SiO₂ (Ama2)
functional: HSE
unit cell volume (Z = 8): 374.9 Å³